Computed values

| compound | space group | system | theory | result |
|---|---|---|---|---|
| Ga₂ZnRh₃FeTi | No. 25 | double counting: fixed, kelvin: 600 | PBEsol+DMFT at 600 K with a fixed double counting | magnetic ions' share of the states at the poorer edge of the gap by DMFT, taken as 0 if there is no gap or a wide band sets it 0.00 % |
| AlGa₃Zn₂O₈ | No. 166 | -1.5% biaxial strain in the (0001) plane | DFT (PBEsol) | lowest optical phonon at the zone centre (negative if imaginary) 122.3 cm⁻¹; mean electronic relative permittivity 4.004; long-wavelength refractive index (mean over directions) 2.001; birefringence (extraordinary less ordinary index) -0.004 |
| Ag₂Mg₃Ca | No. 191 | - | r2SCAN meta-GGA | electrons per atom (filled shells, Ag 4d) 9.9; band centre from the Fermi level (filled shells, Ag 4d) -5.20 eV |
| Mo₂W₄TiTa | No. 115 | - | HSE06 hybrid DFT | calculated band gap 0.0 eV |